{"compound": "CdZn7Se8", "space_group": "F-43m", "system": "electrons", "method": "HSE06 + SOC", "thermoelectric power at 300 K and a carrier density of 1e+18 cm⁻³ [μV/K]": -239, "thermoelectric power at 300 K and a carrier density of 1e+19 cm⁻³ [μV/K]": -85, "thermoelectric power at 300 K and a carrier density of 1e+20 cm⁻³ [μV/K]": -22}